Simulation summary

caesium iodate [#160], gap: HSE06, wavelength: 589, thickness: 500 / r²SCAN+rVV10 with independent particles and HSE06's gap / spread in the absorption edge across light polarizations 0.33 eV / optical absorption coefficient α at 589 nm 0.00 per μm / maximum theoretical power conversion efficiency (PCE) of a solar absorber layer 500 nm thick 0.0 % / high-frequency dielectric constant ε_∞ in the independent-particle approximation 3.59 / constringence 25.5
MnFeO₂ [#12], gap: own, wavelength: 589, thickness: 500 / r²SCAN+U with independent particles and r²SCAN+U's gap / spread in the absorption edge across light polarizations 0.44 eV / optical absorption coefficient α at 589 nm 0.03 per μm / maximum theoretical power conversion efficiency (PCE) of a solar absorber layer 500 nm thick 3.7 % / high-frequency dielectric constant ε_∞ in the independent-particle approximation 4.87
NaMg₄AlP₄ [#164], gap: HSE06, wavelength: 589, thickness: 500 / r²SCAN with independent particles and HSE06's gap / spread in the absorption edge across light polarizations 0.05 eV / optical absorption coefficient α at 589 nm 0.30 per μm / maximum theoretical power conversion efficiency (PCE) of a solar absorber layer 500 nm thick 11.7 % / high-frequency dielectric constant ε_∞ in the independent-particle approximation 7.43
NaLiMg₂Cl₆ [#12], gap: HSE06, wavelength: 589, thickness: 500 / r²SCAN with independent particles and HSE06's gap / spread in the absorption edge across light polarizations 0.13 eV / optical absorption coefficient α at 589 nm 0.00 per μm / high-frequency dielectric constant ε_∞ in the independent-particle approximation 2.75 / constringence 52.4